DFT results

DFT (PBE) gives Y3Pt4In4 (Immm) a total spin moment of 0.00 μB/formula unit.
r²SCAN+U+rVV10 gives CdI4V (C2/m, No. 12) a total spin moment of 0.00 μB/formula unit.
DFT (PBEsol) predicts that CoNiHg2 (P4/mmm) (remark: not the ground state; doubtful: it relaxed to a cell whose proportions differ from the given one's by over 8%) has a total spin moment of 0.95 μB/formula unit.
r2SCAN meta-GGA predicts that Ag2O4Sr (I41/a, No. 88) has a total spin moment of 0.00 μB/formula unit.
r²SCAN+U+rVV10 gives Fe12H2O23Si2 (C2, No. 5) a total spin moment of 0.00 μB/formula unit.
HSE06 hybrid DFT gives Nb2Se4V (C2/m, No. 12) (remark: not the ground state) a total spin moment of 2.44 μB/formula unit.
r2SCAN meta-GGA gives Sc6S5 (C2/m) a total spin moment of 0.00 μB/formula unit.
DFT (PBEsol) predicts that B4Hf2Hg3Ti (P-3m1, No. 164) has a total spin moment of 0.00 μB/formula unit.
rev-vdW-DF2 gives nitrogen trifluoride (P-3, No. 147) a total spin moment of 0.00 μB/formula unit.
r2SCAN meta-GGA gives C3PdSr2 (P3m1, No. 156) a total spin moment of 0.00 μB/formula unit.
r2SCAN meta-GGA gives LuPdAl (P63/mmc) a total spin moment of 0.00 μB/formula unit.
r²SCAN+rVV10 gives S4SbSc (P-1, No. 2) a total spin moment of 0.00 μB/formula unit.
r2SCAN meta-GGA gives CsP2Rh2 (I4/mmm, No. 139) a total spin moment of 0.00 μB/formula unit.
r2SCAN meta-GGA gives Bi4Pb3Pd3 (Cmcm, No. 63) a total spin moment of 0.00 μB/formula unit.
PBE+rVV10L gives Hf3VCN3 (Amm2) (remark: another spin order may be lower) a total spin moment of 1.00 μB/formula unit.
DFT (PBEsol) predicts that Au2FeGeSe4 (Pmn21, No. 31) (remark: not the ground state) has a total spin moment of 3.48 μB/formula unit.
r²SCAN+U predicts that CrF5Rb2 (P4/mmm, No. 123) has a total spin moment of 0.00 μB/formula unit.
r²SCAN+U gives Zn4Fe2O7 (C2/m) a total spin moment of 0.00 μB/formula unit.
DFT (PBEsol) gives GdLa5Mg2Pt (Amm2, No. 38) (remark: another spin order may be lower) a total spin moment of 7.60 μB/formula unit.
HSE06 hybrid DFT gives NdZnAsO (P4/nmm) (remark: other calculations of this phase find no net moment) a total spin moment of 3.0 μB/formula unit.
r²SCAN+rVV10 predicts that BiIn3Te (P3m1, No. 156) has a total spin moment of 0.00 μB/formula unit.
r²SCAN+U gives CrF6PdTl (F-43m, No. 216) a total spin moment of 5.00 μB/formula unit.
r2SCAN meta-GGA predicts that Fe2WO6 (Pbcn) has a total spin moment of 0.00 μB/formula unit.
r2SCAN meta-GGA gives CuF4H2 (P21/c, No. 14) a total spin moment of 0.00 μB/formula unit.
r2SCAN meta-GGA predicts that Ag2F12Zn3Zr (P4/mmm, No. 123) has a total spin moment of 0.00 μB/formula unit.
r2SCAN meta-GGA gives CMn2 (P-3m1, No. 164) a total spin moment of 5.11 μB/formula unit.
r²SCAN+rVV10 predicts that BaSrNF (R3m) has a total spin moment of 0.00 μB/formula unit.
r²SCAN+rVV10 gives Bi2LuMgPt2 (P-4m2, No. 115) a total spin moment of 0.00 μB/formula unit.
DFT (PBE) predicts that HfIrLiSn (F-43m, No. 216) has a total spin moment of 0.00 μB/formula unit.
r2SCAN meta-GGA predicts that FeMoNi2 (P4/mmm, No. 123) (remark: another spin order may be lower) has a total spin moment of 4.22 μB/formula unit.
r²SCAN+rVV10 gives Mg4Se3Te (R3m, No. 160) a total spin moment of 0.00 μB/formula unit.
r2SCAN meta-GGA gives Au2InY5 (I4/mcm, No. 140) a total spin moment of 0.59 μB/formula unit.